{"formula": "NaCa2EuF8", "sg": "I4/mmm", "xc": "r2SCAN", "electron effective mass m* [m0]": 47.00}
{"formula": "Al5As4Bi", "sg": "I-4", "xc": "PBEsol", "remark": "doubtful", "electron effective mass m* [m0]": 0.31}
{"formula": "AgBC4N4", "sg": "P-43m", "case": "[001] axis strained by +1.6%, remaining dimensions unchanged", "xc": "HSE06", "electron effective mass m* [m0]": 2.34}
{"formula": "La2SeS3", "sg": "Imm2", "xc": "MN12-L", "electron effective mass m* [m0]": 0.66}
{"formula": "perovskite CsCaH3", "sg": "Pm-3m", "xc": "PBEsol", "electron effective mass m* [m0]": 0.44}
{"formula": "K2CdGeO4", "sg": "I-4", "xc": "PBEsol", "electron effective mass m* [m0]": 0.39}
{"formula": "Cu2GaAlS4", "sg": "I-4", "xc": "r2SCAN", "electron effective mass m* [m0]": 0.24}
{"formula": "RbSr(BH4)3", "sg": "Pna2_1", "xc": "r2SCAN", "electron effective mass m* [m0]": 0.94}
{"formula": "Mg4BrClI6", "sg": "Cm", "xc": "SCAN+rVV10", "electron effective mass m* [m0]": 0.43}
{"formula": "RbAl2F7", "sg": "P2/m", "xc": "r2SCAN", "electron effective mass m* [m0]": 0.56}
{"formula": "C2H6N2O", "sg": "P2_1/c", "xc": "r2SCAN+rVV10", "electron effective mass m* [m0]": 0.95}
{"formula": "K2Co(NO2)2Cl2", "sg": "P-1", "xc": "r2SCAN+U", "electron effective mass m* [m0]": 20.00}
{"formula": "Tl3PbI5", "sg": "P212121", "xc": "r2SCAN+rVV10", "electron effective mass m* [m0]": 0.78}
{"formula": "SmBiO2Br2", "sg": "P4mm", "xc": "r2SCAN+rVV10", "electron effective mass m* [m0]": 0.30}
{"formula": "Ga2TeSe4", "sg": "I4/m", "case": "uniaxial strain ε = +1% along [001]", "xc": "PBEsol", "electron effective mass m* [m0]": 0.19}
{"formula": "strontiohurlbutite (SrBe2(PO4)2)", "xc": "r2SCAN", "electron effective mass m* [m0]": 0.54}
{"formula": "C8H7N3O3", "sg": "Cc", "xc": "r2SCAN+rVV10", "electron effective mass m* [m0]": 13.00}
{"formula": "TlCdFe2Cl8", "sg": "P1", "xc": "r2SCAN+U+rVV10", "electron effective mass m* [m0]": 15.00}
{"formula": "CuMg2InS4", "sg": "I-42m", "xc": "r2SCAN, without spin-orbit coupling, over all directions", "electron effective mass m* [m0]": 0.25}
{"formula": "CsAg2AuS2", "sg": "C2/m", "xc": "r2SCAN+rVV10", "electron effective mass m* [m0]": 0.54}
{"formula": "4H-AgI", "sg": "P6_3mc", "case": "two-dimensional crystal, N = 3 layers", "xc": "rVV10", "electron effective mass m* [m0]": 0.25}
{"formula": "BaSr2Bi2", "sg": "P-3m1", "xc": "r2SCAN+rVV10", "electron effective mass m* [m0]": 0.59}
{"formula": "BaSe3", "sg": "Pc", "xc": "rev-vdW-DF2", "electron effective mass m* [m0]": 0.17}
{"formula": "SrHOF", "sg": "P63mc", "case": "+4.5% shear strain between [1-100] and [11-20]", "xc": "MVS", "electron effective mass m* [m0]": 0.52}